Calculated properties

When a Lu atom occupying an Y lattice site (6-fold site) in RuY3O7 [C222_1] (on 1 of 12 sublattice sites) is calculated with PBEsol (remark: not the ground state), the total magnetization of the cell is 12 Bohr magnetons and the largest single-site spin moment (m_max) is 1.641 Bohr magnetons.
When a vanadium atom occupying a Cd lattice site (next to 4 Te) in ordered Mg0.5Cd0.5Se0.25Te0.75 [R3m] (on 1 of 8 sublattice sites) is calculated with WC, the total magnetization of the cell is 2.911 Bohr magnetons and the largest single-site spin moment (m_max) is 2.877 Bohr magnetons.
When a Na atom occupying an In lattice site in ε-indium sulfide (on 1 of 12 sublattice sites) is calculated with r2SCAN, the total magnetization of the cell is 2.002 Bohr magnetons and the largest single-site spin moment (m_max) is 0.343 Bohr magnetons.
When a Cr atom occupying a Ta lattice site in wolframite-type gallium tantalate (on 1 of 8 sublattice sites) is calculated with r2SCAN, the total magnetization of the cell is 1 Bohr magnetons and the largest single-site spin moment (m_max) is 0.932 Bohr magnetons.
When a Sr atom occupying a Mg lattice site in IrMgBa2O6 [Fm-3m] (on 1 of 4 sublattice sites) is calculated with HSE06 (remark: not the ground state; doubtful: the cells may be in different spin or electronic states, so their differences needn't come from the stated change), the total magnetization of the cell is 12 Bohr magnetons.
We ran PBEsol on C substituting for Ni in Ba3NiO4 [R-3c] (1 in 4) and found that its total magnetization of the cell is 4 Bohr magnetons and its largest single-site spin moment (m_max) is 0.996 Bohr magnetons.
We ran PBEsol on a neutral Cl antisite on the Cu site (4-fold site) in rubidium copper trichloride (RbCuCl3) [I4/mmm] (30-atom host supercell) (remark: doubtful) and found that its total magnetization of the cell is 0.260 Bohr magnetons and its largest single-site spin moment (m_max) is 0.040 Bohr magnetons.
We ran PBEsol on a Fe atom occupying a Cu lattice site in a sheet of CrCu2S4 (on 1 of 8 sublattice sites) and found that its total magnetization of the cell is 3 Bohr magnetons and its largest single-site spin moment (m_max) is 2.312 Bohr magnetons.
We ran r²SCAN+D3(BJ)-ATM on a neutral missing Ga atom (site 3 of 4) in Al2Ga4InAs7 [R3m] (42-atom host supercell) (remark: doubtful) and found that its total magnetization of the cell is 0.250 Bohr magnetons and its largest single-site spin moment (m_max) is 0.053 Bohr magnetons.
We ran TASK on substitutional Mn in hexagonal-diamond germanium [P6_3/mmc] (on 1 of 48 sublattice sites) (remark: doubtful: the moment doesn't fit the electron count, so bands are partly filled on this k-mesh) and found that its total magnetization of the cell is 3.5 Bohr magnetons and its largest single-site spin moment (m_max) is 3.845 Bohr magnetons.
When an In atom occupying a W lattice site in inverse trirutile V2WO6 (on 1 of 4 sublattice sites) is calculated with HISS, the total magnetization of the cell is 13 Bohr magnetons and the largest single-site spin moment (m_max) is 1.638 Bohr magnetons.
When a neutral missing P atom (site 3 of 6) in Al7P6As [R3m] (56-atom host supercell) is calculated with PBEsol (remark: doubtful: the moment doesn't fit the electron count, so bands are partly filled on this k-mesh), the total magnetization of the cell is 0.778 Bohr magnetons and the largest single-site spin moment (m_max) is 0.065 Bohr magnetons.